{"formula": "CuMoO4", "sg": "P2_1/m", "xc": "r2SCAN+rVV10", "modulus of rigidity (G) [GPa]": 33, "elastic modulus (E) [GPa]": 82}
{"formula": "MoSi2", "sg": "Pnma", "xc": "DFT-r2SCAN", "modulus of rigidity (G) [GPa]": 159, "elastic modulus (E) [GPa]": 379, "Poisson ratio": 0.19, "volumetric mass density [g cm⁻³]": 5.98, "bulk modulus of elasticity [GPa]": 203, "universal elastic anisotropy (AU)": 0.08, "experimental value": "MoSi2 (I4/mmm): Young's modulus = 407 GPa (ceramic, sintered), bulk modulus = 210 GPa; MoSi2 (tetragonal, I4/mmm): shear modulus = 166.5 GPa (sample density 6.041 g/cm3, about 97% dense), Poisson's ratio = 0.165 (about 95% dense, 5.991 g/cc), density = 6.24 g/cm³ (X-ray density)"}
{"formula": "V2Mo3", "sg": "R-3m", "xc": "DFT-r2SCAN", "modulus of rigidity (G) [GPa]": 91.1, "elastic modulus (E) [GPa]": 243, "Poisson ratio": 0.33, "volumetric mass density [g cm⁻³]": 8.86, "bulk modulus of elasticity [GPa]": 243, "universal elastic anisotropy (AU)": 0.67}
{"formula": "As2Te2Se", "sg": "R-3m", "xc": "r2SCAN+rVV10", "modulus of rigidity (G) [GPa]": 23.1, "elastic modulus (E) [GPa]": 57.0, "Poisson ratio": 0.23, "volumetric mass density [g cm⁻³]": 6.03, "bulk modulus of elasticity [GPa]": 31.0, "universal elastic anisotropy (AU)": 2.4}